Crystal & Symmetry & Theory & Resistivity at 300 K (a) [μΩ cm] & Resistivity at 300 K (c) [μΩ cm] \\
\hline
SrNi$_{2}$Al$_{9}$ & P6/mmm, #191 & r2SCAN & 24 & 15 \\
Ca$_{4}$In$_{2}$N & I4$_{1}$/amd, #141 & r2SCAN & 31 & 110 \\